First-principles data

With HSE, we obtain for Cu2ZnGa2Se5 (space group C2) a volume of the unit cell of 448.0 Å³ and a number of formula units Z of 2.
Calculations on LaZnAg3Si2 (space group Amm2) with SevenNet-l3i5 (machine-learned potential) yield a volume of the unit cell of 266.0 Å³ and a number of formula units Z of 2.
Calculations on Sr3TaN3 (space group Cmcm) with GGA-PBEsol yield a unit cell volume of 548.5 Å³ and a number of formula units Z of 4.
With r²SCAN, we obtain for Sr4PbTe3Se2 (space group Cm) a cell volume (20 atoms) of 691.4 Å³ and a volume per atom of 34.57 Å³.
Calculations on Pt2Ga (space group Pmma) with r²SCAN yield a conventional cell volume (24 atoms) of 358.1 Å³.
With r²SCAN, we obtain for NiCu47Sn16 (space group Cm) a cell volume of 1793 Å³ and a number of formula units Z of 2.
With GGA-PBE, we obtain for Re2CoSi (space group F-43m) a volume of the unit cell of 214.4 Å³ and a number of atoms in the cell of 16.
Calculations on Ca2Y3Pt4 (space group P21/c) with r²SCAN yield a unit cell volume (18 atoms) of 424.4 Å³.
With HSE, we obtain for Nb6CuAs2 (space group P-62m) a cell volume (Z = 1) of 149.0 Å³.
Calculations on CuPt-ordered InGaSb2 (space group R3m) with PET-MAD-S 1.6 (machine-learned potential) yield a volume of the unit cell (hexagonal axes) of 384.0 Å³, a number of atoms in the cell of 12 and a volume per atom of 32.00 Å³.
Calculations on Na2LiSbTe4 (space group I-4) with SevenNet-l3i5 (machine-learned potential) yield a unit cell volume (Z = 2) of 544.0 Å³ and a volume per atom of 34.00 Å³.
With r²SCAN, we obtain for LaRh2Pt3 (space group Cmmm) a unit cell volume (12 atoms) of 217.4 Å³ and a volume per atom of 18.11 Å³.